{"formula": "CsAmSe2", "sg": "R-3m", "xc": "r²SCAN+rVV10", "average Bader volume of Cs [Å3]": 38.2, "average Bader volume of Am [Å3]": 21.8, "average Bader volume of Se [Å3]": 37.3}
{"formula": "C4H14Cl2N2S2Te", "sg": "P-1", "xc": "r²SCAN+rVV10", "average Bader volume of C [Å3]": 8.5, "average Bader volume of H [Å3]": 4.8, "average Bader volume of N [Å3]": 13.2, "average Bader volume of Te [Å3]": 34.9, "average Bader volume of S [Å3]": 28.4, "average Bader volume of Cl [Å3]": 35.5}